crystal, symmetry, method, maximum phonon frequency [cm⁻¹], mean phonon frequency [cm⁻¹], θD (from mean phonon frequency) [K], maximum phonon gap [cm⁻¹], zero-point energy [meV/atom], isochoric specific heat capacity (298 K) [J g⁻¹ K⁻¹]
MgIrTaO₆, P4₂nm, r2SCAN, 838, 385, 738, 56, 71.5, 0.336